HSE run on Sr2AuBi (space group Fm-3m), (110) surface, 11.1 Å film finished: ⟨dNN⟩ = 3.323 Å, slab thickness between the outermost nuclei = 8.640 Å, shortest interatomic distance = 3.254 Å
SevenNet-0 (machine-learned potential) run on tetragonal K2BiO3F (space group I4mm, no. 107) finished: ΔEf = -1.6 eV atom⁻¹
HSE run on triclinic C18H16CdN14O2(2-10) surface (space group P-1, no. 2), H termination above H3N, from the bulk band edges finished: CBM depth below vacuum = 2.4 eV
r²SCAN run on monoclinic Ca2PdGa6 (space group C2/m, no. 12) finished: absorptive part of the interband relative permittivity at 0.5 eV = 54, absorptive part of the interband relative permittivity at 0.75 eV = 53, absorptive part of the interband relative permittivity at 1 eV = 44, absorptive part of the interband relative permittivity at 1.25 eV = 39, absorptive part of the interband relative permittivity at 1.5 eV = 33, absorptive part of the interband relative permittivity at 2 eV = 27